r2SCAN+rVV10 with HSE06 band edges predicts that V_As in orthorhombic SbAsSe3 (Pnma, no. 62) has a (+1/−3) charge transition level above the VBM of 0.40 eV and a (+1/−3) charge transition level below the CBM of 0.54 eV.
AM05 predicts that LiNbO2 (P63/mmc) (-3% uniaxial strain along [11-20]) has a relative permittivity ε_r (electronic contribution, averaged over directions) of 8.442 and an isotropically averaged refractive index n(λ → ∞) of 2.905.
r2SCAN gives orthorhombic ErNiGe3 (Cmmm, no. 65) a modulus of elasticity in shear of 65.5 GPa, a Young modulus of 164 GPa, a ν of 0.25, a density ρ of 8.41 g/cm³ and a bulk modulus of 108 GPa.
r2SCAN predicts that monoclinic disodium tellurate (P21/c, no. 14) has a mean Bader charge on sodium atoms of 0.89 e, a mean Bader charge on tellurium atoms of 3.34 e and a mean Bader charge on oxygen atoms of -1.28 e.
r2SCAN gives Sc2InAl (Pmmm) a DOS(E_F) of 0.51 per eV per atom.
rev-vdW-DF2 predicts that PtSeS (P3m1) has a DOS within ~0.4 eV of E_F of 0.240 states/eV per atom.
LDA gives monoclinic Ba2SrPbSe4 (P2/m, no. 10) a bulk modulus B of 49 GPa.
r2SCAN predicts that a-Ge40Se35Ga25 (remark: a learned potential made the glass) has a DC dielectric constant of 16.696.
PBEsol predicts that orthorhombic LiAgS (Cmme, no. 67) has a static k value of 8.8.
r2SCAN+U predicts that monoclinic Na5Co3F14 (P21/c, no. 14) has a B/G ratio of 1.76, a P-wave velocity V_P of 4.82 km/s, a transverse sound velocity of 2.74 km/s, a mean sound speed of 3.05 km/s, a Debye temperature of 392 K and a minimum phonon thermal conductivity of 1.1 W/mK.
r2SCAN predicts that orthorhombic CrSn2Se4 (Pbam, no. 55) has a stiffness matrix element C44 of 14.6 GPa, a stiffness matrix element C55 of 2.6 GPa and a stiffness matrix element C66 of 20.8 GPa.
LDA gives monoclinic Pb2Sn2AsSb3 (C2/m, no. 12) (remark: doubtful: it includes the strain energy of another functional's geometry) a heat of formation of 0.03 eV atom⁻¹.